DFT (r2SCAN) gives Y2CuGa2 (space group C2/m) an interband ε2 (3 eV) of 8.8 and an interband ε2 (5 eV) of 9.0.

DFT (r2SCAN) gives the zirconium titanium tin carbide ZrTiSnC (space group P6_3mc) an interband ε2 (0.5 eV) of 27, an interband ε2 (0.75 eV) of 38, an interband ε2 (1 eV) of 23, an interband ε2 (1.25 eV) of 17, an interband ε2 (1.5 eV) of 17 and an interband ε2 (2 eV) of 18.

DFT (r2SCAN) gives HfRuSi2 (space group Immm) an interband ε2 (3 eV) of 14 and an interband ε2 (5 eV) of 12.

r2SCAN+rVV10 predicts that Y6Ge2PTe3 (space group C2/m) has an interband ε2 (0.5 eV) of 1.3, an interband ε2 (0.75 eV) of 0.74, an interband ε2 (1 eV) of 1.7, an interband ε2 (1.25 eV) of 6.3, an interband ε2 (1.5 eV) of 11 and an interband ε2 (2 eV) of 9.8.

DFT (r2SCAN) gives intermetallic YRhPdAu (space group Pmmm) an interband ε2 (3 eV) of 21 and an interband ε2 (5 eV) of 6.9.

r2SCAN+rVV10 gives BiY6P2Se3 (space group C2/m) an interband ε2 (3 eV) of 6.4 and an interband ε2 (5 eV) of 8.4.

DFT (r2SCAN) gives intermetallic BaIr4Ga6 (space group P-6m2) an interband ε2 (0.5 eV) of 107, an interband ε2 (0.75 eV) of 60, an interband ε2 (1 eV) of 51, an interband ε2 (1.25 eV) of 40, an interband ε2 (1.5 eV) of 28 and an interband ε2 (2 eV) of 21.

DFT (r2SCAN) predicts that the hafnium chromium carbide HfCrC (space group P-62m) has an interband ε2 (0.5 eV) of 18, an interband ε2 (0.75 eV) of 21, an interband ε2 (1 eV) of 21, an interband ε2 (1.25 eV) of 20, an interband ε2 (1.5 eV) of 23 and an interband ε2 (2 eV) of 32.